Calculations on monoclinic In₃Nb₂Ti₄ (space group C2/m, monoclinic) with r²SCAN yield a density of electronic states at εF of 0.67 per eV per atom. With r²SCAN, we obtain for cubic La₆P₁₇Pd₆ (space group I4̄3m, cubic) a density of electronic states at εF of 0.22 per eV per atom. With r²SCAN, we obtain for Sr2PdSi2 (space group C2/m) a density of electronic states at εF of 0.54 per eV per atom. With r²SCAN, we obtain for Y6Au2Al (space group Immm) a density of electronic states at εF of 0.95 per eV per atom. With r²SCAN, we obtain for trigonal IrO₆Ru₂ (space group P321, trigonal) a density of electronic states at εF of 0.36 per eV per atom. With r²SCAN, we obtain for monoclinic Pt₃Te₂ (space group C2/c, monoclinic) a density of electronic states at εF of 0.40 per eV per atom. Calculations on Zr4CuSi (space group P4/mcc) with r²SCAN yield a density of electronic states at εF of 1.00 per eV per atom. Calculations on monoclinic Al₆CaPt₃ (space group P2₁/m, monoclinic) with r²SCAN yield a density of electronic states at εF of 0.28 per eV per atom. Calculations on tetragonal B₂Co₅GaZr₂ (space group P4/mbm, tetragonal) with r²SCAN yield a density of electronic states at εF of 0.36 per eV per atom. With r²SCAN, we obtain for orthorhombic Au₅Ca₃Ga₆ (space group Pmmn, orthorhombic) a density of electronic states at εF of 0.35 per eV per atom. With r²SCAN, we obtain for monoclinic Fe₃Ni₂Pt₄ (space group C2/m, monoclinic) a density of electronic states at εF of 0.57 per eV per atom. Calculations on Ba2Pt4BiSb3 (space group P-4m2) with r2SCAN+rVV10 yield a density of electronic states at εF of 0.47 per eV per atom. Calculations on shandite-type Pd₃S₂Tl₂ with r²SCAN yield a density of electronic states at εF of 0.49 per eV per atom. With r2SCAN+rVV10, we obtain for monoclinic Ac₂Bi₄LaTh (space group P2/m, monoclinic) a density of electronic states at εF of 0.31 per eV per atom. With r²SCAN, we obtain for tetragonal Ni₉SbSn₂ (space group P4/mmm, tetragonal) a density of electronic states at εF of 0.32 per eV per atom. With r²SCAN, we obtain for trigonal Ag₂Al₂CaMg (space group P3̄m1, trigonal) a density of electronic states at εF of 0.38 per eV per atom. With r²SCAN, we obtain for orthorhombic IrSc₂Y (space group Cmcm, orthorhombic) a density of electronic states at εF of 1.15 per eV per atom. Calculations on trigonal PSb₄Te₇ (space group P3̄m1, trigonal) with r2SCAN+rVV10 yield a density of electronic states at εF of 0.34 per eV per atom. Calculations on rhombohedral Sb₄SeTe₂ (space group R3̄m, rhombohedral) with r2SCAN+rVV10 yield a density of electronic states at εF of 0.038 per eV per atom. Calculations on orthorhombic Mg₉Sc₁₁Zn₄ (space group Cmmm, orthorhombic) with r²SCAN yield a density of electronic states at εF of 0.81 per eV per atom. Calculations on monoclinic Bi₄CaIn₂Sr₂ (space group C2/m, monoclinic) with r2SCAN+rVV10 yield a density of electronic states at εF of 0.25 per eV per atom. Calculations on tetragonal Mo₂Nb₃Ru (space group P4/mmm, tetragonal) with r²SCAN yield a density of electronic states at εF of 0.75 per eV per atom. Calculations on rhombohedral B₆Ir₁₂Y (space group R3̄m, rhombohedral) with r²SCAN yield a density of electronic states at εF of 0.69 per eV per atom. With r²SCAN, we obtain for MnNiP (space group P-62m) a density of electronic states at εF of 0.26 per eV per atom.